Within HSE06, orthorhombic CaInGaO₄ (calcium indium gallium oxide) [Pnma, No. 62] is found to have a total spin moment of 0.00 μB/formula unit.
Within r2SCAN, orthorhombic Ni₄PdPt intermetallic [Pmmm, No. 47] is found to have a total spin moment of 3.97 μB/formula unit.
Within HSE06, RbAl3GeSb2 [Ama2] is found to have a total spin moment of 0.00 μB/formula unit.
tetragonal CdGeMn₂O₅ [P4/nmm, No. 129] was studied in PBE+U, where its total spin moment equals 0.00 μB/formula unit.